{"formula": "Ti-Ru-Cu compound Ti₂RuCu", "sg": "P4/mmm, tetragonal", "xc": "DFT (LDA)", "formation energy [eV per atom]": -0.40}
{"formula": "As1 Fe3 Pt3 Sb2", "sg": "P-6, hexagonal", "xc": "DFT-PBE", "formation energy [eV per atom]": 0.09}
{"formula": "Zr-Mn-Fe compound ZrMnFe", "sg": "Imma, orthorhombic", "xc": "DFT-PBEsol", "formation energy [eV per atom]": -0.23}
{"formula": "Y-Pd-In compound Y₂Pd₂In", "sg": "P4/mbm, tetragonal", "xc": "DFT-PBE", "formation energy [eV per atom]": -0.87}
{"formula": "As1 Au1 Ga1 P1", "sg": "R3m, rhombohedral", "xc": "DFT-PBEsol", "remark": "doubtful: it includes the strain energy of another functional's geometry", "formation energy [eV per atom]": -0.02}
{"formula": "Dy1 O6 Pb2 Sb1", "sg": "R-3, rhombohedral", "xc": "DFT-r2SCAN", "formation energy [eV per atom]": -2.07}
{"formula": "ZrTiB4", "sg": "Cmmm", "xc": "DFT-r2SCAN", "formation energy [eV per atom]": -0.83}
{"formula": "CoPO₄·H₂O", "sg": "C2/c, monoclinic", "xc": "r²SCAN+U", "formation energy [eV per atom]": -1.68}
{"formula": "sodium vanadium fluoride (NaV₂F₆)", "sg": "C2/m, monoclinic", "xc": "DFT-r2SCAN", "formation energy [eV per atom]": -3.18}
{"formula": "thorium molybdenum carbide (ThMo₃C₄)", "sg": "Pm-3n, cubic", "case": "NM calculation", "xc": "DFT-PBE", "formation energy [eV per atom]": 0.57}
{"formula": "lanthanum silver antimonide (LaAgSb₂)", "sg": "P4/nmm, tetragonal", "xc": "optB88-vdW", "formation energy [eV per atom]": -0.71}
{"formula": "I1 N1 O2 Ti2", "sg": "P2₁/m, monoclinic", "xc": "optB86b-vdW", "formation energy [eV per atom]": -2.13}
{"formula": "magnesium boride (MgB₇)", "sg": "Imma, orthorhombic", "xc": "DFT-r2SCAN", "formation energy [eV per atom]": -0.16}
{"formula": "PrSmMg2Ag4", "sg": "P4/mmm", "xc": "DFT-PBE", "formation energy [eV per atom]": -0.29}
{"formula": "CrMn2As2", "sg": "C2/m", "xc": "DFT-r2SCAN", "formation energy [eV per atom]": -0.33}
{"formula": "La-Au-Sn compound LaAuSn", "sg": "P6₃mc, hexagonal", "xc": "DFT-r2SCAN", "formation energy [eV per atom]": -0.96}
{"formula": "sodium palladium carbide (Na₂PdC₂)", "sg": "P-3m1, trigonal", "xc": "r²SCAN+rVV10", "formation energy [eV per atom]": 0.00}
{"formula": "lanthanum iridium antimonide (LaIrSb₂)", "sg": "P4/nmm, tetragonal", "xc": "DFT-r2SCAN", "formation energy [eV per atom]": -0.83}
{"formula": "lutetium chromium carbide (LuCrC₂)", "sg": "P6₃/mmc, hexagonal", "xc": "DFT-r2SCAN", "formation energy [eV per atom]": -0.32}
{"formula": "H4 Mg1 P2", "sg": "I-4m2, tetragonal", "xc": "DFT-r2SCAN", "formation energy [eV per atom]": -0.21}
{"formula": "SrAuAs", "sg": "P63/mmc", "xc": "HSEsol", "formation energy [eV per atom]": -1.02}
{"formula": "Mn-Pd-Au compound Mn₂PdAu", "sg": "I4/mmm, tetragonal", "xc": "DFT-r2SCAN", "formation energy [eV per atom]": -0.43}
{"formula": "PtIBr", "sg": "P-1", "xc": "r²SCAN+rVV10", "formation energy [eV per atom]": -0.17}
{"formula": "Au2V2F15", "sg": "P-1", "xc": "r²SCAN+U", "formation energy [eV per atom]": -2.13}
{"formula": "strontium thorium fluoride (Sr₂ThF₈)", "sg": "I4/mmm, tetragonal", "xc": "PBE0", "formation energy [eV per atom]": -4.19}
{"formula": "Cs4 Fe2 O3 Se2", "sg": "P-3m1, trigonal", "xc": "r²SCAN+rVV10", "formation energy [eV per atom]": -1.54}
{"formula": "lithium calcium germanide (LiCaGe₂)", "sg": "Pnma, orthorhombic", "xc": "DFT-r2SCAN", "formation energy [eV per atom]": -0.58}
{"formula": "calcium rhodium germanide (CaRh₂Ge₂)", "sg": "I4/mmm, tetragonal", "xc": "DFT-PBEsol", "formation energy [eV per atom]": -0.83}
{"formula": "Na-Mg-Pt compound Na₂MgPt₃", "sg": "R-3m, rhombohedral", "xc": "DFT-r2SCAN", "formation energy [eV per atom]": -0.53}
{"formula": "Eu1 I1 O2 Sb1", "sg": "Cmcm, orthorhombic", "xc": "DFT-r2SCAN", "formation energy [eV per atom]": -2.02}
{"formula": "Zr2I3Cl", "sg": "Cm", "xc": "DFT-r2SCAN", "formation energy [eV per atom]": -1.23}
{"formula": "K4ICl3", "sg": "Pm-3m", "xc": "PBE+D3(BJ)", "remark": "doubtful: it includes the strain energy of another functional's geometry", "formation energy [eV per atom]": -2.03}